Calculated properties

[DFT-LDA] MgZn2As2P4 [P-42m]: volume of the conventional unit cell = 182.9 Å³, number of atoms in the cell = 9
[GGA-PBEsol] Ca2Ni2Ga [C2/m]: volume of the conventional unit cell = 187.1 Å³, number of atoms in the cell = 10, volume per atom = 18.71 Å³
[GGA-PBE] tetragonal LaC2 [I4/mmm]: volume of the conventional unit cell = 102.4 Å³, number of atoms in the cell = 6
[r2SCAN meta-GGA] MnCoPt6Ni [Fmm2]: volume of the conventional unit cell (Z = 4) = 513.7 Å³
[r2SCAN meta-GGA] BiCuNpO6 [P-31c]: volume of the conventional unit cell (Z = 2) = 243.4 Å³
[HSEsol] In4LaY [F-43m]: volume of the conventional unit cell = 608.7 Å³, number of atoms in the cell = 24
[r2SCAN+D4] LiZnSiO3(OH) [P2_1]: volume of the conventional unit cell = 159.4 Å³, number of formula units Z = 2, volume per atom = 9.960 Å³
[r2SCAN+SOC] InB3P2Sb2 [P-4m2]: volume of the conventional unit cell = 144.3 Å³, number of atoms in the cell = 8